Calculated properties

r2SCAN predicts that CdBeO2 (I-42d) has an isochoric molar heat capacity at 50 K of 13.2 J/(mol K), an isochoric molar heat capacity at 100 K of 26.4 J/(mol K), an isochoric molar heat capacity at 200 K of 51.6 J/(mol K), an isochoric molar heat capacity at 298 K of 69.2 J/(mol K), an isochoric molar heat capacity at 600 K of 90.0 J/(mol K) and an isochoric molar heat capacity at 1000 K of 96.0 J/(mol K).

r2SCAN predicts that Zr2Ni2Sn (P4_2/mnm) has an isochoric molar heat capacity at 50 K of 35.5 J/(mol K), an isochoric molar heat capacity at 100 K of 83.5 J/(mol K), an isochoric molar heat capacity at 200 K of 112.0 J/(mol K), an isochoric molar heat capacity at 298 K of 118.5 J/(mol K), an isochoric molar heat capacity at 600 K of 123.0 J/(mol K) and an isochoric molar heat capacity at 1000 K of 124.0 J/(mol K).

r2SCAN predicts that TlHCO2 (Pnna) has an isochoric molar heat capacity at 50 K of 38.0 J/(mol K), an isochoric molar heat capacity at 100 K of 59.0 J/(mol K), an isochoric molar heat capacity at 200 K of 71.5 J/(mol K), an isochoric molar heat capacity at 298 K of 78.0 J/(mol K), an isochoric molar heat capacity at 600 K of 96.0 J/(mol K) and an isochoric molar heat capacity at 1000 K of 109.0 J/(mol K).

r2SCAN gives Sc4As3Te (Cmmm) an isochoric molar heat capacity at 50 K of 48.0 J/(mol K), an isochoric molar heat capacity at 100 K of 122.4 J/(mol K), an isochoric molar heat capacity at 200 K of 174.4 J/(mol K), an isochoric molar heat capacity at 298 K of 187.2 J/(mol K), an isochoric molar heat capacity at 600 K of 196.8 J/(mol K) and an isochoric molar heat capacity at 1000 K of 198.4 J/(mol K).

r2SCAN gives MoRu7 (P-6m2) an isochoric molar heat capacity at 50 K of 29.6 J/(mol K), an isochoric molar heat capacity at 100 K of 109.6 J/(mol K), an isochoric molar heat capacity at 200 K of 169.6 J/(mol K), an isochoric molar heat capacity at 298 K of 184.8 J/(mol K), an isochoric molar heat capacity at 600 K of 196.0 J/(mol K) and an isochoric molar heat capacity at 1000 K of 198.4 J/(mol K).

r2SCAN+rVV10 predicts that MgAs2Te4 (R-3m) has an isochoric molar heat capacity at 50 K of 86.1 J/(mol K), an isochoric molar heat capacity at 100 K of 138.6 J/(mol K), an isochoric molar heat capacity at 200 K of 163.8 J/(mol K), an isochoric molar heat capacity at 298 K of 169.4 J/(mol K), an isochoric molar heat capacity at 600 K of 173.6 J/(mol K) and an isochoric molar heat capacity at 1000 K of 174.3 J/(mol K).

r2SCAN gives CsCl-type LiAg (Pm-3m) an isochoric molar heat capacity at 50 K of 18.6 J/(mol K), an isochoric molar heat capacity at 100 K of 28.0 J/(mol K), an isochoric molar heat capacity at 200 K of 40.2 J/(mol K), an isochoric molar heat capacity at 298 K of 45.0 J/(mol K), an isochoric molar heat capacity at 600 K of 48.6 J/(mol K) and an isochoric molar heat capacity at 1000 K of 49.4 J/(mol K).

r2SCAN+U predicts that Ba2La2Mn4O11 (Cmmm) has an isochoric molar heat capacity at 50 K of 66 J/(mol K), an isochoric molar heat capacity at 100 K of 179 J/(mol K), an isochoric molar heat capacity at 200 K of 325 J/(mol K), an isochoric molar heat capacity at 298 K of 390 J/(mol K), an isochoric molar heat capacity at 600 K of 450 J/(mol K) and an isochoric molar heat capacity at 1000 K of 466 J/(mol K).

r2SCAN gives Ba3InRuIrO9 (P63mc) an isochoric molar heat capacity at 50 K of 76 J/(mol K), an isochoric molar heat capacity at 100 K of 166 J/(mol K), an isochoric molar heat capacity at 200 K of 264 J/(mol K), an isochoric molar heat capacity at 298 K of 309 J/(mol K), an isochoric molar heat capacity at 600 K of 354 J/(mol K) and an isochoric molar heat capacity at 1000 K of 366 J/(mol K).

r2SCAN+U predicts that scheelite ErCrO4 has an isochoric molar heat capacity at 50 K of 16.8 J/(mol K), an isochoric molar heat capacity at 100 K of 47.4 J/(mol K), an isochoric molar heat capacity at 200 K of 88.8 J/(mol K), an isochoric molar heat capacity at 298 K of 111.0 J/(mol K), an isochoric molar heat capacity at 600 K of 136.8 J/(mol K) and an isochoric molar heat capacity at 1000 K of 144.6 J/(mol K).

r2SCAN+rVV10 predicts that RbHoSe2 (R-3m) has an isochoric molar heat capacity at 50 K of 46.4 J/(mol K), an isochoric molar heat capacity at 100 K of 79.2 J/(mol K), an isochoric molar heat capacity at 200 K of 93.6 J/(mol K), an isochoric molar heat capacity at 298 K of 97.2 J/(mol K), an isochoric molar heat capacity at 600 K of 99.2 J/(mol K) and an isochoric molar heat capacity at 1000 K of 99.6 J/(mol K).

Measurements on Dy2O3 (Ia-3) find a heat capacity of 116.3 J/(mol K) (298 K). r2SCAN gives monoclinic Dy2O3 (C2/m) an isochoric molar heat capacity at 50 K of 21.0 J/(mol K), an isochoric molar heat capacity at 100 K of 48.0 J/(mol K), an isochoric molar heat capacity at 200 K of 84.5 J/(mol K), an isochoric molar heat capacity at 298 K of 102.0 J/(mol K), an isochoric molar heat capacity at 600 K of 118.0 J/(mol K) and an isochoric molar heat capacity at 1000 K of 122.0 J/(mol K).

r2SCAN+rVV10 predicts that C12H6MnN2O4 (C2/c) has an isochoric molar heat capacity at 50 K of 50 J/(mol K), an isochoric molar heat capacity at 100 K of 108 J/(mol K), an isochoric molar heat capacity at 200 K of 188 J/(mol K), an isochoric molar heat capacity at 298 K of 258 J/(mol K), an isochoric molar heat capacity at 600 K of 418 J/(mol K) and an isochoric molar heat capacity at 1000 K of 512 J/(mol K).

r2SCAN+rVV10 predicts that Cd2Sn2SbP3 (C2) has an isochoric molar heat capacity at 50 K of 69.6 J/(mol K), an isochoric molar heat capacity at 100 K of 121.6 J/(mol K), an isochoric molar heat capacity at 200 K of 169.6 J/(mol K), an isochoric molar heat capacity at 298 K of 184.8 J/(mol K), an isochoric molar heat capacity at 600 K of 195.2 J/(mol K) and an isochoric molar heat capacity at 1000 K of 198.4 J/(mol K).

r2SCAN+U gives YMnTeO6 (C2/c) an isochoric molar heat capacity at 50 K of 20.7 J/(mol K), an isochoric molar heat capacity at 100 K of 62.1 J/(mol K), an isochoric molar heat capacity at 200 K of 128.7 J/(mol K), an isochoric molar heat capacity at 298 K of 166.5 J/(mol K), an isochoric molar heat capacity at 600 K of 206.1 J/(mol K) and an isochoric molar heat capacity at 1000 K of 217.8 J/(mol K).

r2SCAN gives Ba3SrBiO6 (R-3) an isochoric molar heat capacity at 50 K of 77 J/(mol K), an isochoric molar heat capacity at 100 K of 151 J/(mol K), an isochoric molar heat capacity at 200 K of 220 J/(mol K), an isochoric molar heat capacity at 298 K of 245 J/(mol K), an isochoric molar heat capacity at 600 K of 266 J/(mol K) and an isochoric molar heat capacity at 1000 K of 272 J/(mol K).

r2SCAN predicts that YSc2N3 (P-3m1) has an isochoric molar heat capacity at 50 K of 8.4 J/(mol K), an isochoric molar heat capacity at 100 K of 39.6 J/(mol K), an isochoric molar heat capacity at 200 K of 92.4 J/(mol K), an isochoric molar heat capacity at 298 K of 117.6 J/(mol K), an isochoric molar heat capacity at 600 K of 140.4 J/(mol K) and an isochoric molar heat capacity at 1000 K of 146.4 J/(mol K).

r2SCAN+rVV10 gives BaAg2GeSeS3 (P1) an isochoric molar heat capacity at 50 K of 81.6 J/(mol K), an isochoric molar heat capacity at 100 K of 132.8 J/(mol K), an isochoric molar heat capacity at 200 K of 173.6 J/(mol K), an isochoric molar heat capacity at 298 K of 186.4 J/(mol K), an isochoric molar heat capacity at 600 K of 196.0 J/(mol K) and an isochoric molar heat capacity at 1000 K of 198.4 J/(mol K).

r2SCAN+rVV10 predicts that Ba4GeI4 (C2/m) has an isochoric molar heat capacity at 50 K of 153.0 J/(mol K), an isochoric molar heat capacity at 100 K of 201.6 J/(mol K), an isochoric molar heat capacity at 200 K of 218.7 J/(mol K), an isochoric molar heat capacity at 298 K of 221.4 J/(mol K), an isochoric molar heat capacity at 600 K of 224.1 J/(mol K) and an isochoric molar heat capacity at 1000 K of 224.1 J/(mol K).

r2SCAN gives Cs2K2TeO5 (P4_2/mnm) an isochoric molar heat capacity at 50 K of 77 J/(mol K), an isochoric molar heat capacity at 100 K of 133 J/(mol K), an isochoric molar heat capacity at 200 K of 186 J/(mol K), an isochoric molar heat capacity at 298 K of 212 J/(mol K), an isochoric molar heat capacity at 600 K of 238 J/(mol K) and an isochoric molar heat capacity at 1000 K of 245 J/(mol K).

r2SCAN gives LiInF4 (Pbcn) an isochoric molar heat capacity at 50 K of 21.0 J/(mol K), an isochoric molar heat capacity at 100 K of 57.0 J/(mol K), an isochoric molar heat capacity at 200 K of 104.4 J/(mol K), an isochoric molar heat capacity at 298 K of 124.8 J/(mol K), an isochoric molar heat capacity at 600 K of 142.8 J/(mol K) and an isochoric molar heat capacity at 1000 K of 147.0 J/(mol K).

r2SCAN predicts that Pd2Sc2O7 (Fd-3m) has an isochoric molar heat capacity at 50 K of 16 J/(mol K), an isochoric molar heat capacity at 100 K of 66 J/(mol K), an isochoric molar heat capacity at 200 K of 151 J/(mol K), an isochoric molar heat capacity at 298 K of 200 J/(mol K), an isochoric molar heat capacity at 600 K of 251 J/(mol K) and an isochoric molar heat capacity at 1000 K of 265 J/(mol K).

r2SCAN+U predicts that Ag3MnF8 (R-3) has an isochoric molar heat capacity at 50 K of 86 J/(mol K), an isochoric molar heat capacity at 100 K of 154 J/(mol K), an isochoric molar heat capacity at 200 K of 229 J/(mol K), an isochoric molar heat capacity at 298 K of 260 J/(mol K), an isochoric molar heat capacity at 600 K of 288 J/(mol K) and an isochoric molar heat capacity at 1000 K of 295 J/(mol K).

r2SCAN+U gives CaCrP2O7 (P-1) an isochoric molar heat capacity at 50 K of 26 J/(mol K), an isochoric molar heat capacity at 100 K of 75 J/(mol K), an isochoric molar heat capacity at 200 K of 141 J/(mol K), an isochoric molar heat capacity at 298 K of 180 J/(mol K), an isochoric molar heat capacity at 600 K of 238 J/(mol K) and an isochoric molar heat capacity at 1000 K of 258 J/(mol K).

r2SCAN gives Cu2HgSiSeS3 (Cm) an isochoric molar heat capacity at 50 K of 62.4 J/(mol K), an isochoric molar heat capacity at 100 K of 112.8 J/(mol K), an isochoric molar heat capacity at 200 K of 162.4 J/(mol K), an isochoric molar heat capacity at 298 K of 180.0 J/(mol K), an isochoric molar heat capacity at 600 K of 194.4 J/(mol K) and an isochoric molar heat capacity at 1000 K of 197.6 J/(mol K).

r2SCAN predicts that NaZnPO4 (P2_1/c) has an isochoric molar heat capacity at 50 K of 25.9 J/(mol K), an isochoric molar heat capacity at 100 K of 58.8 J/(mol K), an isochoric molar heat capacity at 200 K of 98.7 J/(mol K), an isochoric molar heat capacity at 298 K of 121.8 J/(mol K), an isochoric molar heat capacity at 600 K of 154.0 J/(mol K) and an isochoric molar heat capacity at 1000 K of 165.9 J/(mol K).

r2SCAN predicts that UFe4Al8 (I4/mmm) has an isochoric molar heat capacity at 50 K of 39 J/(mol K), an isochoric molar heat capacity at 100 K of 138 J/(mol K), an isochoric molar heat capacity at 200 K of 250 J/(mol K), an isochoric molar heat capacity at 298 K of 287 J/(mol K), an isochoric molar heat capacity at 600 K of 315 J/(mol K) and an isochoric molar heat capacity at 1000 K of 321 J/(mol K).

r2SCAN gives BaLa2CoS5 (I4/mcm) an isochoric molar heat capacity at 50 K of 72.9 J/(mol K), an isochoric molar heat capacity at 100 K of 144.0 J/(mol K), an isochoric molar heat capacity at 200 K of 194.4 J/(mol K), an isochoric molar heat capacity at 298 K of 209.7 J/(mol K), an isochoric molar heat capacity at 600 K of 220.5 J/(mol K) and an isochoric molar heat capacity at 1000 K of 223.2 J/(mol K).

r2SCAN gives Na2Cu3Ge4O12 (P-1) an isochoric molar heat capacity at 50 K of 67 J/(mol K), an isochoric molar heat capacity at 100 K of 176 J/(mol K), an isochoric molar heat capacity at 200 K of 317 J/(mol K), an isochoric molar heat capacity at 298 K of 393 J/(mol K), an isochoric molar heat capacity at 600 K of 481 J/(mol K) and an isochoric molar heat capacity at 1000 K of 506 J/(mol K).

r2SCAN+U gives Ba4Fe2WMoO12 (C2) an isochoric molar heat capacity at 50 K of 86 J/(mol K), an isochoric molar heat capacity at 100 K of 204 J/(mol K), an isochoric molar heat capacity at 200 K of 342 J/(mol K), an isochoric molar heat capacity at 298 K of 408 J/(mol K), an isochoric molar heat capacity at 600 K of 470 J/(mol K) and an isochoric molar heat capacity at 1000 K of 488 J/(mol K).

r2SCAN gives BiInIrO6 (P-31c) an isochoric molar heat capacity at 50 K of 42.3 J/(mol K), an isochoric molar heat capacity at 100 K of 83.7 J/(mol K), an isochoric molar heat capacity at 200 K of 144.9 J/(mol K), an isochoric molar heat capacity at 298 K of 178.2 J/(mol K), an isochoric molar heat capacity at 600 K of 210.6 J/(mol K) and an isochoric molar heat capacity at 1000 K of 219.6 J/(mol K).

r2SCAN predicts that V2O2(CN2) (P-3m1) has an isochoric molar heat capacity at 50 K of 7.7 J/(mol K), an isochoric molar heat capacity at 100 K of 37.1 J/(mol K), an isochoric molar heat capacity at 200 K of 88.2 J/(mol K), an isochoric molar heat capacity at 298 K of 116.9 J/(mol K), an isochoric molar heat capacity at 600 K of 150.5 J/(mol K) and an isochoric molar heat capacity at 1000 K of 163.1 J/(mol K).